1. In0.5625Ga0.4375As0.8125P0.1875/InP interface on InP(110): HSE06 with spin–orbit coupling conduction band step from the first layer to the second layer 0.246 eV, valence band step from the second layer to the first layer 0.391 eV, theoretical bandgap of the first layer 0.747 eV, theoretical bandgap of the second layer 1.38 eV
2. SrNi2Ti2O7 (space group Fmm2, No. 42): HSE06 theoretical minimum vertical gap between the valence and conduction bands 4.09 eV
3. Pd(111) on CaMoO4(001) (scheelite structure): r2SCAN+rVV10 (remark: this method failed a lab check: a work of adhesion's change between two substrates) work of separation W_sep 0.83 J m-2, min(W_sep, 2γ_metal) 0.83 J m-2, equilibrium contact angle 124 deg
4. Zn2Ni11O13 (space group Immm): HSE06 ε∞ 4.98, refractive index 2.23, n_max − n_min 0.009, reflectivity below the band gap 0.145, electronic polarisability 32.7 Å³ per formula unit
5. Ga2MoO6 (space group P2/c, No. 13): r²SCAN V/N 11.2 Å³ per atom
6. Ba4AsSe2I (space group P2/m, No. 10): r2SCAN+rVV10 hull distance 55 meV per atom, cohesive energy Ec 4.37 eV per atom, density ρ 4.93 g/cc, ΔHf (incl. SOC) -2.018 eV per atom
7. I41md TaAs(001) on I41/amd BaCu2O2(001): r2SCAN+rVV10 with HSE06 band edges (remark: this method failed a lab check: a barrier's change between two metals on one substrate) n-type Schottky barrier height 0.44 eV, p-type Schottky barrier height 2.14 eV
8. Hf2Ni (space group I4/mcm, No. 140): r²SCAN electron–phonon mass-enhancement parameter λ 0.35, Σλ_ν/λ for the three lowest phonon branches (ν = 1–3) 44 %, SC transition temperature (Tc) 0.00 K, anisotropic Tc 0.00 K, γ (with electron-phonon mass enhancement) 4.6 mJ/(K² mol of formula units), sum of the spin-up and spin-down DOS at the Fermi energy 0.48 per eV per atom [experiment: superconducting temperature 0.87 K (C16)]
9. MgFe11O18 (space group P1, No. 1): r2SCAN+U Bader volume averaged over Mg sites 4.6 Å³, Bader volume averaged over Fe sites 7.6 Å³, Bader volume averaged over O sites 11.9 Å³
10. La2Au6Ga3 (space group R-3c, No. 167): r²SCAN N(EF) with SOC 0.48 per eV per atom
11. VIr7 (space group Fm-3m), neutral Ir vacancy (next to 10 Ir and 2 V), 32-atom cell: HISS DOS within ~0.4 eV of EF 0.601 states/eV per atom
12. Ni2Fe3RhO8 (space group C2/m): r2SCAN+U V/N 10.5 Å³ per atom
13. ordered Ti13Ta1.5Nb1.5N16 (space group R32, No. 155), point defect V_N⁰: r²SCAN change in net spin moment caused by a single vacancy 0.00 μB
14. ordered Ba0.5Sr0.5MoO4 (space group I-4m2, No. 119): r²SCAN longitudinal piezoelectric e constant maximised over direction 0.05 C/m2, maximum longitudinal piezoelectric strain constant 1.3 pC/N, largest shear piezoelectric modulus d 3.3 pC/N, magnitude of dh 0.0 pC/N, maximum g33 over all directions 20.2 mV m/N, square of the maximum thickness-mode electromechanical coupling factor 0.0 %
15. Tl3Ag2PaSe6 (space group C2/m, No. 12): r2SCAN+rVV10 dip position in the reflection spectrum 490 nm, reflectivity at the dip wavelength 28 %
16. Rb4Ni3F10 (space group I4/mmm, No. 139): r2SCAN+U electron effective mass mn* (density of states) 4.5 m_e, effective density of states at the conduction band edge at 300 K 2.4e+20 per cm³, spacing of the two lowest conduction bands in the spin channel of the CBM 0.03 eV, hole mass 29 m_e, hole density-of-states effective mass 19 m_e, Nv at 300 K 2.1e+21 per cm³
17. Na2PtH6 (space group Fm-3m, No. 225), point defect Ca_Na: r2SCAN with HSE06 band edges (1+/0) charge transition level above the VBM 4.47 eV, (1+/0) charge transition level below the CBM 0.13 eV
18. Co8RhS8 (space group Fm-3m, No. 225): r²SCAN stiffness coefficient c11 237 GPa, stiffness coefficient c12 56.1 GPa, stiffness coefficient c44 60.5 GPa
19. Y2FePtC (space group P4/mmm, No. 123): r²SCAN largest sphere-integrated spin magnetic moment 1.99 μB
20. RbAg2Zn2Br7 (space group R32, No. 155): r2SCAN+rVV10 shifted to the HSE06 gap zero-frequency electronic refractive index 1.66, ε∞ 2.75, optical constant n at 589 nm 1.69, zero-frequency electronic birefringence Δn(0) 0.077, birefringence at a wavelength of 589 nm 0.089, Abbe number Vd 25
21. ordered In0.5Ga0.5Bi (space group I-42d, No. 122), (001) biaxial strain, ε = +2.4%: PBEsol V/N 35.1 Å³ per atom
22. SbO(AsO4) (space group P212121, No. 19): r²SCAN shortest As–O distance 1.68 Å, shortest Sb–O distance 1.92 Å
23. BiPtS3 (space group P4/nmm, No. 129): r2SCAN+rVV10 net magnetic moment μ 0.00 Bohr magnetons per atom
24. PaCu4Si3 (space group P4/mmm, No. 123): r²SCAN occupation n_3p per Si atom 3.1, barycentre of the filled part of the Si 3p band referenced to the Fermi energy -3.78 eV
25. K4Sm3NpS8 (space group R-3m): r2SCAN+rVV10 shifted to the HSE06 gap (remark: 4f levels left out) theoretical absorption onset relative to the band gap 0.05 eV, direct absorption edge (α = 10 μm⁻¹) 3.18 eV, direct absorption coefficient at 589 nm 3.5 per μm, ideal solar cell efficiency η (thickness L = 0.5 μm, direct absorption) 24.3 %
26. Ir2Pt (space group Immm): r²SCAN V/N 14.6 Å³ per atom
27. TaNb2Au2 (space group I4/mmm, No. 139): r²SCAN stiffness coefficient c11 255 GPa, stiffness coefficient c12 180 GPa, stiffness coefficient c13 147 GPa, stiffness coefficient c33 285 GPa, stiffness coefficient c44 69.7 GPa, stiffness coefficient c66 101 GPa
28. (100) PtAgCu2 surface (space group I4/mmm, No. 139), slab thickness = 6.0 Å: r²SCAN theoretical band gap 0.00 eV
29. HgCdO2 (space group R-3m), Cl on O's site: HSE06 (1+/0) charge transition level above the VBM 1.85 eV, (1+/0) charge transition level below the CBM 0.07 eV
30. ilmenite-type NiTiO3, -1% axial strain in the [0001] direction: rVV10+U+SOC (remark: not the ground state) maximum spin magnetic moment on a single atom 1.764 μB, maximum absolute local orbital moment 0.144 μB [experiment: unstrained NiTiO3 (trigonal, R-3): ordered moment 2.2 μB (for Ni, 4.2 K)]
31. Ba3Zr2S7 (space group P42/mnm, No. 136), T = 300 K: r2SCAN+rVV10 wavenumber below which modes carry 50% of the heat in a polycrystal with 100 nm grains 116 1/cm, wavenumber below which modes carry 90% of the heat in a polycrystal with 100 nm grains 218 1/cm
32. SrZnVF6 (space group P312): HSE06 largest sphere-integrated V moment magnitude 2.29 μB